According to r²SCAN, monoclinic Al₃CuO₆ (Cm) has a unit cell volume of 192.4 Å³, a number of formula units Z of 2 and a volume per atom of 9.620 Å³.
At the r²SCAN level, monoclinic Mg₅Pt₃ (C2/m) shows a unit cell volume of 561.6 Å³, a number of atoms in the cell of 32 and a volume per atom of 17.55 Å³.